First-principles data

Q: What does r2SCAN meta-GGA give for CuMgRhF6 (space group #102)?
A: The bulk modulus is 105 GPa.

Task: estimate the r2SCAN meta-GGA result for Y2PS (space group P4/mmm).
Answer: bulk modulus 96 GPa

Task: estimate the PET-OMat-S (machine-learned potential) result for VCo3S4 (space group #215).
Answer: bulk modulus 46 GPa

Task: estimate the r²SCAN+rVV10 result for Y2Zr4C5ClF (space group #160).
Answer: bulk modulus 109 GPa

Q: What does r2SCAN meta-GGA give for NaFe2GeN (space group #63)?
A: The bulk modulus is 88 GPa.

Q: What does r²SCAN+rVV10 give for Hg2Cd2ZnTe5 (space group #5)?
A: The bulk modulus is 45 GPa.

Task: estimate the r2SCAN meta-GGA result for Ca4GeN4 (space group #2).
Answer: bulk modulus 97 GPa

Task: estimate the r²SCAN+U result for CrSbO3 (space group #62).
Answer: bulk modulus 172 GPa

Q: What does r2SCAN meta-GGA give for Sc3CuO (space group #127)?
A: The bulk modulus is 112 GPa.

Task: estimate the r2SCAN meta-GGA result for MgHfZr6 (space group #123).
Answer: bulk modulus 86 GPa

Experiment gives As2Se3 (amorphous) a bulk modulus of 14 GPa.
Q: What does r²SCAN+rVV10 give for As2Se3 (space group #12)?
A: The bulk modulus is 28 GPa.

Task: estimate the r2SCAN meta-GGA result for Sc2Co3Si5 (space group #15).
Answer: bulk modulus 161 GPa

Task: estimate the PET-OMAD-S (machine-learned potential) result for Ga3AlBSb5 (space group #44).
Answer: bulk modulus 57 GPa

Task: estimate the r2SCAN meta-GGA result for CaZr4Rh5 (space group #123).
Answer: bulk modulus 122 GPa

Task: estimate the r2SCAN meta-GGA result for Na3PaF8 (space group #139).
Answer: bulk modulus 49 GPa

Task: estimate the r²SCAN+rVV10 result for CaB5O8(OH)·H2O (space group P21/c).
Answer: bulk modulus 53 GPa

Task: estimate the PET-OMat-S (machine-learned potential) result for V2Ni4AlGa5 (space group #139).
Answer: bulk modulus 148 GPa

Q: What does r2SCAN meta-GGA give for Hf2ZrTi2Os5Ir5Al5 (space group #5)?
A: The bulk modulus is 247 GPa.

Q: What does DFT (PBEsol) give for CdTlGaSe2Te2 (space group #5)?
A: The bulk modulus is 28 GPa.

Q: What does r2SCAN meta-GGA give for Ca2HfO4 (space group #55)?
A: The bulk modulus is 136 GPa.

Task: estimate the r²SCAN+rVV10 result for Hg24Zn7NbSe32 (space group #121).
Answer: bulk modulus 56 GPa

Q: What does r2SCAN meta-GGA give for MgIr4Ga3 (space group #123)?
A: The bulk modulus is 227 GPa.

Q: What does r²SCAN+U give for MnAl2TiO6 (space group R3)?
A: The bulk modulus is 213 GPa.

Task: estimate the SevenNet-l3i5 (machine-learned potential) result for Rh2Co4AlGa5 (space group I4/mmm).
Answer: bulk modulus 191 GPa